Within r²SCAN, GeTa2O6 in Cc (remark: signs depend on the cell's orientation) is found to have a r53 Pockels coefficient of 5.03 pm/V, a r13 Pockels coefficient of 4.98 pm/V, a r33 Pockels coefficient of 4.78 pm/V, a r11 Pockels coefficient of 4.42 pm/V, a r51 Pockels coefficient of 3.16 pm/V and a r31 Pockels coefficient of 3.04 pm/V.

ZnS in P63mc was studied in r²SCAN (remark: signs depend on the cell's orientation), where its r33 Pockels coefficient equals -2.08 pm/V, its r13 Pockels coefficient equals 1.03 pm/V and its r51 Pockels coefficient equals 1.03 pm/V.

Within r²SCAN, InP3O9 in Cc (remark: signs depend on the cell's orientation) is found to have a r62 Pockels coefficient of 0.08 pm/V, a r53 Pockels coefficient of -0.08 pm/V, a r13 Pockels coefficient of -0.06 pm/V and a r31 Pockels coefficient of 0.04 pm/V.

Within r²SCAN and r²SCAN+rVV10, ZnGaAlTe3Se in P1 (remark: signs depend on the cell's orientation) is found to have a r21 Pockels coefficient of 0.16 pm/V, a r31 Pockels coefficient of 0.12 pm/V, a r13 Pockels coefficient of -0.11 pm/V, a r61 Pockels coefficient of -0.09 pm/V, a r53 Pockels coefficient of 0.04 pm/V and a r12 Pockels coefficient of 0.02 pm/V.

MgCd4Te5 in I-4m2 was studied in r²SCAN and r²SCAN+rVV10 (remark: signs depend on the cell's orientation), where its r51 Pockels coefficient equals 4.85 pm/V and its r13 Pockels coefficient equals 4.78 pm/V.

SrGeOS2 in P212121 was studied in r²SCAN (remark: signs depend on the cell's orientation), where its r63 Pockels coefficient equals 1.47 pm/V, its r41 Pockels coefficient equals 1.02 pm/V and its r52 Pockels coefficient equals -0.17 pm/V.

PtGaTaO6 in P42nm was studied in r²SCAN (remark: signs depend on the cell's orientation), where its r33 Pockels coefficient equals 1.75 pm/V, its r13 Pockels coefficient equals 0.85 pm/V and its r51 Pockels coefficient equals 0.66 pm/V.

BaBi(SeO3)2Cl in Cmc21 was studied in r²SCAN (remark: signs depend on the cell's orientation), where its r33 Pockels coefficient equals -7.82 pm/V, its r51 Pockels coefficient equals -6.06 pm/V, its r42 Pockels coefficient equals -1.50 pm/V, its r23 Pockels coefficient equals 0.26 pm/V and its r13 Pockels coefficient equals -0.11 pm/V.